{"compound": "NaVO3 (sodium trioxovanadate(V))", "space_group": "No. 6", "expt.": "NaVO3 (β, metamunirite, Pnma): density = 2.92 g/cm³ (calculated from unit cell, X-ray)", "method": "r2SCAN+U", "density [g/cm^3]": 3.46}
{"compound": "HoNi5Si3", "space_group": "No. 62", "method": "DFT (r2SCAN)", "density [g/cm^3]": 7.89, "energy above the lowest-energy combination of other phases [meV atom⁻¹]": -17, "DOS at the Fermi level [per eV per atom]": 0.43}
{"compound": "ordered Ba0.5Sr0.5O", "space_group": "No. 166", "method": "r2SCAN+rVV10", "density [g/cm^3]": 5.64, "energy above the lowest-energy combination of other phases [meV atom⁻¹]": 22, "cohesive energy Ec [eV per atom]": 5.38}
{"compound": "SrMgSn2Se4", "space_group": "Cmmm", "method": "DFT (r2SCAN)", "density [g/cm^3]": 5.229, "average nearest-neighbor distance [Å]": 2.910}
{"compound": "SrGe2", "space_group": "P-3m1", "method": "DFT (r2SCAN)", "density [g/cm^3]": 5.08, "energy above the lowest-energy combination of other phases [meV atom⁻¹]": -46, "cohesive energy Ec [eV per atom]": 3.76, "DOS at the Fermi level [per eV per atom]": 0.09}
{"compound": "Hf2Rh", "space_group": "No. 139", "method": "DFT (r2SCAN)", "density [g/cm^3]": 13.76, "energy above the lowest-energy combination of other phases [meV atom⁻¹]": -9, "cohesive energy Ec [eV per atom]": 6.75, "DOS at the Fermi level [per eV per atom]": 0.68}
{"compound": "Li4Pd", "space_group": "No. 87", "method": "DFT (r2SCAN)", "density [g/cm^3]": 2.69, "energy above the lowest-energy combination of other phases [meV atom⁻¹]": 20, "cohesive energy Ec [eV per atom]": 2.28, "DOS at the Fermi level [per eV per atom]": 0.33}
{"compound": "GeSi2P4", "space_group": "No. 111", "method": "r2SCAN+rVV10", "density [g/cm^3]": 3.14, "energy above the lowest-energy combination of other phases [meV atom⁻¹]": 55, "cohesive energy Ec [eV per atom]": 4.08, "DOS at the Fermi level [per eV per atom]": 0.01}
{"compound": "Sm6NpO12", "space_group": "No. 148", "method": "DFT (r2SCAN)", "density [g/cm^3]": 7.74, "energy above the lowest-energy combination of other phases [meV atom⁻¹]": -94}
{"compound": "SrMg2As2", "space_group": "No. 164", "method": "DFT (r2SCAN)", "density [g/cm^3]": 3.79, "energy above the lowest-energy combination of other phases [meV atom⁻¹]": -125, "cohesive energy Ec [eV per atom]": 3.35}
{"compound": "SrOsFeS6", "space_group": "No. 162", "method": "DFT (PBEsol)", "density [g/cm^3]": 5.138, "average nearest-neighbor distance [Å]": 2.349, "a-axis length [Å]": 6.206, "unit-cell edge length c [Å]": 10.20, "mean bond length between the S site and its 2 nearest neighbours [Å]": 2.277}
{"compound": "amorphous In2O3-SiO2 (molar ratio 66.7:33.3)", "method": "r2SCAN+rVV10", "remark": "a learned potential made the glass", "density [g/cm^3]": 5.973, "E [GPa]": 93.525, "mean number of nearest neighbours around a cation": 5.280, "bond length (mean) [Å]": 2.072, "per-atom formation energy [eV per atom]": -2.039}
{"compound": "Ta8MoGa2Sn", "space_group": "P42/mmc", "method": "DFT (r2SCAN)", "density [g/cm^3]": 14.31, "energy above the lowest-energy combination of other phases [meV atom⁻¹]": 101, "cohesive energy Ec [eV per atom]": 6.64, "DOS at the Fermi level [per eV per atom]": 1.14}
{"compound": "Ba2GaGe2", "space_group": "Cmcm", "method": "DFT (r2SCAN)", "density [g/cm^3]": 5.44, "cohesive energy Ec [eV per atom]": 3.58, "DOS at the Fermi level [per eV per atom]": 0.597}
{"compound": "amorphous Se56Ge26Te18", "method": "r2SCAN+rVV10", "remark": "a learned potential made the glass", "density [g/cm^3]": 4.45}
{"compound": "amorphous Ge35Se35As30", "method": "r2SCAN+rVV10", "remark": "a learned potential made the glass", "density [g/cm^3]": 4.70}
{"compound": "Tl2Cu2SiTe4", "space_group": "No. 42", "system": "ISPIN = 1", "method": "r2SCAN+rVV10", "density [g/cm^3]": 7.37, "cohesive energy Ec [eV per atom]": 3.26}
{"compound": "amorphous Si87Al13 oxide", "method": "r2SCAN+rVV10", "remark": "a learned potential made the glass; the cells have voids", "density [g/cm^3]": 2.29}
{"compound": "AuV3O6", "space_group": "No. 31", "method": "r2SCAN+U", "density [g/cm^3]": 6.69, "energy above the lowest-energy combination of other phases [meV atom⁻¹]": 34, "DOS at the Fermi level [per eV per atom]": 0.13}
{"compound": "zircon-type LuVO4", "space_group": "I41/amd", "expt.": "density = 6.23 g/cm³ (zircon type)", "method": "DFT (r2SCAN)", "density [g/cm^3]": 6.30, "energy above the lowest-energy combination of other phases [meV atom⁻¹]": -195, "cohesive energy Ec [eV per atom]": 6.64}
{"compound": "Hf7Sn4C5", "space_group": "P-3m1", "system": "no spin", "method": "DFT (r2SCAN)", "density [g/cm^3]": 11.14, "cohesive energy Ec [eV per atom]": 6.71, "DOS at the Fermi level [per eV per atom]": 0.358}
{"compound": "W31In", "space_group": "No. 225", "method": "DFT (r2SCAN)", "density [g/cm^3]": 18.85, "energy above the lowest-energy combination of other phases [meV atom⁻¹]": 56, "cohesive energy Ec [eV per atom]": 7.74, "DOS at the Fermi level [per eV per atom]": 0.41}
{"compound": "Ir2PtZn4", "space_group": "No. 65", "method": "DFT (r2SCAN)", "density [g/cm^3]": 13.30, "average nearest-neighbor distance [Å]": 2.568, "a-axis length [Å]": 5.875, "b-axis length [Å]": 8.458, "unit-cell edge length c [Å]": 4.225, "mean bond length between the Pt site and its 12 nearest neighbours [Å]": 2.720}
{"compound": "Mg2Pt3In", "space_group": "No. 164", "method": "DFT (r2SCAN)", "remark": "elastically unstable", "density [g/cm^3]": 12.7}
{"compound": "1T-niobium diselenide", "expt.": "a = 3.53, c = 6.29 Å (1T); NbSe2 (4H): density = 6.46 g/cm³", "method": "r2SCAN+D3(BJ)", "density [g/cm^3]": 6.351, "average nearest-neighbor distance [Å]": 2.598, "a-axis length [Å]": 3.482, "unit-cell edge length c [Å]": 6.247, "d_min(Nb–any atom) [Å]": 2.598}
{"compound": "Li3NiIr5Zn", "space_group": "No. 1", "method": "DFT (r2SCAN)", "density [g/cm^3]": 13.91, "energy above the lowest-energy combination of other phases [meV atom⁻¹]": 40, "cohesive energy Ec [eV per atom]": 4.85, "DOS at the Fermi level [per eV per atom]": 0.52}
{"compound": "amorphous Ge49Se31In20", "method": "r2SCAN+rVV10", "remark": "a learned potential made the glass", "density [g/cm^3]": 5.396, "E [GPa]": 49.984, "average coordination number Z": 3.593, "bond length (mean) [Å]": 2.591, "per-atom formation energy [eV per atom]": -0.141}
{"compound": "ZnTi5Nb6O26", "space_group": "No. 10", "method": "DFT (r2SCAN)", "density [g/cm^3]": 4.31, "energy above the lowest-energy combination of other phases [meV atom⁻¹]": 32, "cohesive energy Ec [eV per atom]": 6.59}
{"compound": "La3Th2Ge3", "space_group": "P63/mcm", "method": "DFT (r2SCAN)", "density [g/cm^3]": 7.78, "energy above the lowest-energy combination of other phases [meV atom⁻¹]": 84, "cohesive energy Ec [eV per atom]": 5.15, "DOS at the Fermi level [per eV per atom]": 0.80}
{"compound": "ZrO(CO3) (zirconyl carbonate)", "space_group": "No. 61", "method": "r2SCAN+rVV10", "density [g/cm^3]": 4.37, "energy above the lowest-energy combination of other phases [meV atom⁻¹]": 2, "cohesive energy Ec [eV per atom]": 6.77}
{"compound": "CrAu5", "space_group": "No. 12", "method": "DFT (r2SCAN)", "density [g/cm^3]": 16.70, "cohesive energy Ec [eV per atom]": 3.49, "DOS at the Fermi level [per eV per atom]": 0.254}
{"compound": "La3NiSe4", "space_group": "No. 122", "method": "DFT (r2SCAN)", "density [g/cm^3]": 6.70, "energy above the lowest-energy combination of other phases [meV atom⁻¹]": 132, "cohesive energy Ec [eV per atom]": 5.22, "DOS at the Fermi level [per eV per atom]": 0.68}